Simulation summary

Calculations on valence-band holes in Sb₄O₅Br₂ [P2₁/c, monoclinic] with HSE06 + SOC yield a Seebeck coefficient at 900 K and a carrier concentration of 1e+18 cm⁻³ of 684 uV/K, a Seebeck coefficient at 900 K and a carrier concentration of 1e+19 cm⁻³ of 487 uV/K, a Seebeck coefficient at 900 K and a carrier concentration of 1e+20 cm⁻³ of 298 uV/K and a Seebeck coefficient at 900 K and a carrier concentration of 1e+21 cm⁻³ of 137 uV/K.
With HSE06 hybrid DFT, we obtain for CsSrSi2NH6F22 [P1] a theoretical minimum direct energy gap of 6.95 eV.
Calculations on SrPtZn2 [Pnma] with r2SCAN meta-GGA yield a (ρλ)_max (worst transport axis) of 33.0 ×10⁻¹⁶ Ω m².
Calculations on C₁₀H₁₂Cl₂N₄O₂Zn [P1̄, triclinic] with r2SCAN+rVV10 shifted to the HSE06 gap yield a long-wavelength refractive index of 1.74, a high-frequency dielectric constant ε_∞ of 3.04, an index of refraction n for 589 nm light of 1.78, a zero-frequency electronic birefringence Δn(0) of 0.308, a birefringence Δn at 589 nm of 0.345 and a constringence of 26.
Calculations on La₂Pd₄AuZn₃ [P4̄m2, tetragonal] with r2SCAN meta-GGA yield a mean Bader atomic volume of lanthanum of 22.0 Å³, a mean Bader atomic volume of palladium of 21.2 Å³, a mean Bader atomic volume of gold of 23.1 Å³ and a mean Bader atomic volume of zinc of 14.8 Å³.
With r2SCAN meta-GGA, we obtain for Tl₃ClBr₂ [P3̄m1, trigonal] (remark: doubtful) an electron effective mass of 0.33 mₑ.
Calculations on InAl₂As₃ [Cm, monoclinic] (Cm site ordering) with AM05 yield a formation energy of -0.32 eV atom⁻¹.
Calculations on SrCa2P2 [P-3m1] with HSE06 hybrid DFT yield a high-frequency dielectric constant ε_∞ of 5.91, a refractive index n of 2.43, a n_max − n_min of 0.065, an electronic zero-frequency reflectivity R(0) of 0.174 and an α_e of 21.0 Å³ per formula unit.